Simulation summary

When MoPt₂Au in #123 is calculated with r2SCAN, the lightness in the CIE L*a*b* color space is 83, the CIELAB a* is -3, the b* value is -1 and the C*_ab is 3. When Ti₆Ni₇Ga₁₆ in #225 is calculated with r2SCAN, the plasma energy ħω_p is 2.00 eV, the r.m.s. Fermi speed is 2.60 ×10⁵ m/s and the electrical resistivity times electron MFP is 36.1 ×10⁻¹⁶ Ω m². We ran HSE06 on the carbon–carbon complex (Cᵢ–Cᵢ) in 4H-silicon carbide in #186 and found that its total magnetization for charge state q = +2 is 0 μ_B, its total magnetization for charge state q = +1 is 1 μ_B and its total magnetization for charge state q = 0 is 0 μ_B. We ran r2SCAN+rVV10 on the 189Os Mössbauer spectrum of Cs2OsO3 in P63/mmc and found that its isomer shift δ at the Os site referred to the iridium-189 source is -2.62 mm/s. We ran r2SCAN on RuOF₃ in #19 and found that its maximum sphere-projected spin moment is 1.07 μ_B, its average spin splitting in the highest 1 eV of occupied states is 0.014 eV, its average spin splitting in the lowest 1 eV of unoccupied states is 0.010 eV and its ΔE (lowest non-altermagnetic order minus lowest altermagnetic order) is 3.7 meV per magnetic atom. When YCu₄Ag in #216 is calculated with r2SCAN, the elastic tensor component C11 is 176 GPa, the elastic tensor component C12 is 89.6 GPa and the elastic tensor component C44 is 40.8 GPa. When Ca₄PtGa₃ in #25 is calculated with r2SCAN, the Ca 3d projected DOS at the Fermi level (states/eV per Ca atom) is 0.36, the Pt 5d projected DOS at the Fermi level (states/eV per Pt atom) is 0.19, the Ga 4s projected DOS at the Fermi level (states/eV per Ga atom) is 0.029 and the Ga 4p projected DOS at the Fermi level (states/eV per Ga atom) is 0.70. We ran r2SCAN on the 193Ir Mössbauer spectrum of Mn₃Rh₁₂Ir in #123 and found that its Ir isomer shift relative to Ir metal is 0.75 mm/s.